{"compound": "triclinic C17H18BrO2P", "space_group": "P-1", "method": "DFT-HSE06", "theoretical electronic band gap [eV]": 4.74}
{"compound": "YPdAs", "space_group": "Pnma", "method": "DFT-HSE06", "theoretical electronic band gap [eV]": 0.00}
{"compound": "Rb2FeCl2F2", "space_group": "C2/m", "method": "r2SCAN+U", "theoretical electronic band gap [eV]": 3.73}
{"compound": "calomel (HgCl)", "system": "on the r2SCAN+rVV10 structure", "method": "DD-r2SCANH with spin-orbit coupling", "theoretical electronic band gap [eV]": 3.96, "expt.": "band gap = 3.5 eV"}
{"compound": "tetragonal ordered Mg0.25Hg0.25Zn0.5Se", "space_group": "I-4", "method": "HSE06+D3", "theoretical electronic band gap [eV]": 2.01}
{"compound": "hexagonal ordered VRhGa0.5Al0.5", "space_group": "P-6m2", "method": "DFT-HSE06", "theoretical electronic band gap [eV]": 0.00}
{"compound": "orthorhombic ordered TiSi0.5Ge0.5", "space_group": "Cmmm", "method": "rSCAN", "theoretical electronic band gap [eV]": 0.00}
{"compound": "trigonal Mg2HgZn3Se6", "space_group": "P3m1", "method": "DFT-HSE06", "theoretical electronic band gap [eV]": 1.42}
{"compound": "hexagonal Zr3Co2Ga4", "space_group": "P-6", "method": "DFT-r2SCAN", "theoretical electronic band gap [eV]": 0.00}
{"compound": "Lu2TaN3O", "space_group": "Immm", "method": "DFT-HSE06", "theoretical electronic band gap [eV]": 1.21}
{"compound": "orthorhombic Cs2LiTiCl6", "space_group": "Immm", "method": "r2SCAN+U+rVV10", "theoretical electronic band gap [eV]": 1.55}
{"compound": "BaCaCuSb2", "space_group": "Cmc21", "method": "DFT-HSE06", "theoretical electronic band gap [eV]": 0.00}